Computed values

In0.5Ga0.5As0.9375Sb0.0625/InAs heterojunction (substrate: InP(001)) by HSE06 + SOC → conduction band offset ΔEc (positive if lower in In0.5Ga0.5As0.9375Sb0.0625) -0.186 eV, valence band offset ΔEv (positive if lower in InAs) -0.0577 eV, theoretical band gap of In0.5Ga0.5As0.9375Sb0.0625 0.562 eV, theoretical band gap of InAs 0.319 eV
ZnxMg1−xSe (x = 0.8125)/ZnxMg1−xS (x = 0.875) heterojunction (substrate: Zn0.6875Cd0.3125S(001)) by HSE06 + SOC → conduction band offset ΔEc (positive if lower in Zn0.8125Mg0.1875Se) 0.155 eV, valence band offset ΔEv (positive if lower in Zn0.875Mg0.125S) 0.658 eV, theoretical band gap of Zn0.8125Mg0.1875Se 2.488 eV, theoretical band gap of Zn0.875Mg0.125S 3.301 eV
Si1−xGex (x = 0.625)/Ge heterojunction (substrate: Si0.125Ge0.875(001)) by HSE06 + SOC → conduction band offset ΔEc (positive if lower in Si0.375Ge0.625) 0.193 eV, valence band offset ΔEv (positive if lower in Ge) -0.282 eV, theoretical band gap of Si0.375Ge0.625 0.796 eV, theoretical band gap of Ge 0.707 eV
AlAs/AlxGa1−xAs (x = 0.75) heterojunction (substrate: GaAs(001)) by HSE06 + SOC → conduction band offset ΔEc (positive if lower in AlAs) 0.142 eV, valence band offset ΔEv (positive if lower in Al0.75Ga0.25As) -0.152 eV, theoretical band gap of AlAs 1.971 eV, theoretical band gap of Al0.75Ga0.25As 1.961 eV
HgxMg1−xS (x = 0.1875)/AlAs1−xPx (x = 0.75) heterojunction (substrate: Ge(110)) by HSE06 + SOC (remark: this method failed a lab check: barrier for electrons) → conduction band offset ΔEc (positive if lower in Hg0.1875Mg0.8125S) 0.112 eV
SrTiO3/LaAlxGa1−xO3 (x = 0.5) heterojunction (substrate: SrTiO3(001)) by a dielectric-dependent hybrid + SOC (remark: this method failed a lab check: barrier for electrons) → conduction band offset ΔEc (positive if lower in SrTiO3) 1.933 eV
BaTiO3/KNbO3 on KNbO3(001) by a dielectric-dependent hybrid + SOC (remark: this method failed a lab check: barrier for electrons) → conduction band offset ΔEc (positive if lower in BaTiO3) -0.438 eV
AlxGa1−xSb (x = 0.6875)/AlxGa1−xSb (x = 0.1875) heterojunction (substrate: AlSb(001)) by HSE06 + SOC → conduction band offset ΔEc (positive if lower in Al0.6875Ga0.3125Sb) -0.405 eV, valence band offset ΔEv (positive if lower in Al0.1875Ga0.8125Sb) -0.252 eV, theoretical band gap of Al0.6875Ga0.3125Sb 1.35 eV, theoretical band gap of Al0.1875Ga0.8125Sb 0.691 eV
GaAs0.8125P0.1875/GaAs on GaAs(110) by HSE06 + SOC → conduction band offset ΔEc (positive if lower in GaAs0.8125P0.1875) -0.064 eV, valence band offset ΔEv (positive if lower in GaAs) -0.064 eV, theoretical band gap of GaAs0.8125P0.1875 1.433 eV, theoretical band gap of GaAs 1.304 eV
β-(AlxGa1−x)2O3 (x = 0.25)/β-(AlxGa1−x)2O3 (x = 0.75) heterojunction (substrate: β-Al1.5Ga0.5O3(001)) by a dielectric-dependent hybrid + SOC → conduction band offset ΔEc (positive if lower in β-Al0.5Ga1.5O3) 1.048 eV, theoretical band gap of β-Al0.5Ga1.5O3 5.741 eV, theoretical band gap of β-Al1.5Ga0.5O3 7.041 eV
InAs1−xPx (x = 0.875)/InxGa1−xAs (x = 0.3125) heterojunction (substrate: InAs0.125P0.875(001)) by HSE06 + SOC → conduction band offset ΔEc (positive if lower in InAs0.125P0.875) -0.237 eV, valence band offset ΔEv (positive if lower in In0.3125Ga0.6875As) -0.457 eV, theoretical band gap of InAs0.125P0.875 1.227 eV, theoretical band gap of In0.3125Ga0.6875As 0.532 eV
NaSbO3/PbTixGe1−xO3 (x = 0.25) heterojunction (substrate: LSAT(001)) by a dielectric-dependent hybrid + SOC (remark: this method failed a lab check: barrier for electrons) → conduction band offset ΔEc (positive if lower in NaSbO3) 0.950 eV
In0.5Al0.4375Ga0.0625As/InP on InP(001) by HSE06 + SOC → conduction band offset ΔEc (positive if lower in In0.5Al0.4375Ga0.0625As) -0.130 eV, valence band offset ΔEv (positive if lower in InP) 0.211 eV, theoretical band gap of In0.5Al0.4375Ga0.0625As 1.303 eV, theoretical band gap of InP 1.384 eV
Al0.6875Ga0.3125As/Ge on GaAs(110) by HSE06 + SOC (remark: this method failed a lab check: barrier for electrons) → conduction band offset ΔEc (positive if lower in Al0.6875Ga0.3125As) -0.195 eV
GaAs1−xSbx (x = 0.75)/Al0.4375Ga0.5625As0.5Sb0.5 heterojunction (substrate: InAs(001)) by HSE06 + SOC → conduction band offset ΔEc (positive if lower in GaAs0.25Sb0.75) 0.283 eV, valence band offset ΔEv (positive if lower in Al0.4375Ga0.5625As0.5Sb0.5) 0.287 eV, theoretical band gap of GaAs0.25Sb0.75 0.377 eV, theoretical band gap of Al0.4375Ga0.5625As0.5Sb0.5 0.947 eV
GaAs/In0.4375Al0.5625As0.125P0.875 heterojunction (substrate: GaAs(001)) by HSE06 + SOC → conduction band offset ΔEc (positive if lower in GaAs) 0.133 eV, valence band offset ΔEv (positive if lower in In0.4375Al0.5625As0.125P0.875) 0.673 eV, theoretical band gap of GaAs 1.304 eV, theoretical band gap of In0.4375Al0.5625As0.125P0.875 2.110 eV
InxAl1−xN (x = 0.3125)/InxAl1−xN (x = 0.1875) heterojunction (substrate: GaN(0001)) by HSE06 + SOC → conduction band offset ΔEc (positive if lower in In0.3125Al0.6875N) 0.554 eV, theoretical band gap of In0.3125Al0.6875N 2.91 eV, theoretical band gap of In0.1875Al0.8125N 3.67 eV
InxGa1−xAs (x = 0.8125)/AlxGa1−xSb (x = 0.1875) heterojunction (substrate: InAs(001)) by HSE06 + SOC → conduction band offset ΔEc (positive if lower in In0.8125Ga0.1875As) 1.01 eV, valence band offset ΔEv (positive if lower in Al0.1875Ga0.8125Sb) -0.465 eV, theoretical band gap of In0.8125Ga0.1875As 0.262 eV, theoretical band gap of Al0.1875Ga0.8125Sb 0.810 eV
In0.1875Al0.75Ga0.0625N/AlxGa1−xN (x = 0.3125) heterojunction (substrate: In0.0625Al0.9375N(0001)) by HSE06 + SOC → conduction band offset ΔEc (positive if lower in In0.1875Al0.75Ga0.0625N) 0.106 eV, theoretical band gap of In0.1875Al0.75Ga0.0625N 4.031 eV, theoretical band gap of Al0.3125Ga0.6875N 3.929 eV
InxGa1−xSb (x = 0.375)/InxGa1−xSb (x = 0.1875) heterojunction (substrate: GaSb(110)) by HSE06 + SOC → conduction band offset ΔEc (positive if lower in In0.375Ga0.625Sb) -0.00163 eV, valence band offset ΔEv (positive if lower in In0.1875Ga0.8125Sb) 0.118 eV, theoretical band gap of In0.1875Ga0.8125Sb 0.452 eV
Cd0.6875Mg0.3125S0.4375Se0.5625/CdS on InP(001) by HSE06 + SOC → conduction band offset ΔEc (positive if lower in Cd0.6875Mg0.3125S0.4375Se0.5625) -0.294 eV, valence band offset ΔEv (positive if lower in CdS) 0.189 eV, theoretical band gap of Cd0.6875Mg0.3125S0.4375Se0.5625 2.197 eV, theoretical band gap of CdS 2.092 eV
BaxPb1−xZrO3 (x = 0.5)/SrZrO3 heterojunction (substrate: PbHfO3(001)) by a dielectric-dependent hybrid + SOC (remark: this method failed a lab check: barrier for electrons) → conduction band offset ΔEc (positive if lower in Ba0.5Pb0.5ZrO3) 0.645 eV
BaZrO3/Ba0.5Pb0.5SnO3 on Ba0.5Pb0.5SnO3(001) by a dielectric-dependent hybrid + SOC (remark: this method failed a lab check: barrier for electrons) → conduction band offset ΔEc (positive if lower in BaZrO3) -2.008 eV
Al0.5Ga0.5As0.125Sb0.875/InAs heterojunction (substrate: AlSb(110)) by HSE06 + SOC → conduction band offset ΔEc (positive if lower in Al0.5Ga0.5As0.125Sb0.875) -1.177 eV, valence band offset ΔEv (positive if lower in InAs) 0.354 eV, theoretical band gap of Al0.5Ga0.5As0.125Sb0.875 0.959 eV, theoretical band gap of InAs 0.135 eV
HgxCd1−xS (x = 0.0625)/ZnxCd1−xSe (x = 0.5625) heterojunction (substrate: InP(001)) by HSE06 + SOC → conduction band offset ΔEc (positive if lower in Hg0.0625Cd0.9375S) 0.343 eV, valence band offset ΔEv (positive if lower in Zn0.5625Cd0.4375Se) -0.527 eV, theoretical band gap of Hg0.0625Cd0.9375S 1.961 eV, theoretical band gap of Zn0.5625Cd0.4375Se 1.776 eV
LaxY1−xScO3 (x = 0.5)/BaxCa1−xTiO3 (x = 0.5) heterojunction (substrate: La0.5Y0.5ScO3(001)) by a dielectric-dependent hybrid + SOC (remark: this method failed a lab check: barrier for electrons) → conduction band offset ΔEc (positive if lower in La0.5Y0.5ScO3) -2.752 eV
In0.9375Al0.0625As0.375P0.625/InP heterojunction (substrate: InP(001)) by HSE06 + SOC → conduction band offset ΔEc (positive if lower in In0.9375Al0.0625As0.375P0.625) 0.093 eV, valence band offset ΔEv (positive if lower in InP) 0.205 eV, theoretical band gap of In0.9375Al0.0625As0.375P0.625 1.086 eV, theoretical band gap of InP 1.384 eV
In0.4375Al0.5625As0.5625P0.4375/In0.6875Ga0.3125As0.3125P0.6875 heterojunction (substrate: GaAs(001)) by HSE06 + SOC → conduction band offset ΔEc (positive if lower in In0.4375Al0.5625As0.5625P0.4375) -0.375 eV, valence band offset ΔEv (positive if lower in In0.6875Ga0.3125As0.3125P0.6875) -0.265 eV, theoretical band gap of In0.4375Al0.5625As0.5625P0.4375 1.926 eV, theoretical band gap of In0.6875Ga0.3125As0.3125P0.6875 1.287 eV
In0.625Ga0.375As0.875Sb0.125/InxGa1−xAs (x = 0.625) heterojunction (substrate: InP(001)) by HSE06 + SOC → conduction band offset ΔEc (positive if lower in In0.625Ga0.375As0.875Sb0.125) -0.009 eV, valence band offset ΔEv (positive if lower in In0.625Ga0.375As) 0.198 eV, theoretical band gap of In0.625Ga0.375As0.875Sb0.125 0.347 eV, theoretical band gap of In0.625Ga0.375As 0.536 eV
LaAlxIn1−xO3 (x = 0.75)/SrHfxTi1−xO3 (x = 0.25) heterojunction (substrate: LaAl0.75In0.25O3(001)) by a dielectric-dependent hybrid + SOC (remark: this method failed a lab check: barrier for electrons) → conduction band offset ΔEc (positive if lower in LaAl0.75In0.25O3) -2.475 eV
ZnxMg1−xS (x = 0.1875)/MgS heterojunction (substrate: ZnSe(001)) by HSE06 + SOC → conduction band offset ΔEc (positive if lower in Zn0.1875Mg0.8125S) 0.139 eV, valence band offset ΔEv (positive if lower in MgS) 0.236 eV, theoretical band gap of Zn0.1875Mg0.8125S 4.164 eV, theoretical band gap of MgS 4.539 eV
InAs1−xPx (x = 0.9375)/In0.625Al0.375P0.6875Sb0.3125 heterojunction (substrate: InAs(001)) by HSE06 + SOC → conduction band offset ΔEc (positive if lower in InAs0.0625P0.9375) 0.434 eV, valence band offset ΔEv (positive if lower in In0.625Al0.375P0.6875Sb0.3125) -0.283 eV, theoretical band gap of InAs0.0625P0.9375 0.947 eV, theoretical band gap of In0.625Al0.375P0.6875Sb0.3125 1.10 eV